Calculations on Pt3Bi2Se2 in I213 (gap: HSE06) with PBEsol, with independent particles yield a film thickness required to reach an optical density of 3 at 193 nm of 54 nm, a refractive index n of the film at 193 nm of 1.58 and a film extinction coefficient at 193 nm of 1.99.
With r²SCAN, with independent particles, we obtain for SrIr2Si2 in I4/mmm (gap: HSE06) a film thickness required to reach an optical density of 3 at 193 nm of 66 nm, a refractive index n of the film at 193 nm of 2.06 and a film extinction coefficient at 193 nm of 1.60.
Calculations on La3RuN5 in P4/ncc (gap: HSE06) with r²SCAN+rVV10, with independent particles yield a film thickness required to reach an optical density of 3 at 193 nm of 63 nm, a refractive index n of the film at 193 nm of 2.10 and a film extinction coefficient at 193 nm of 1.67.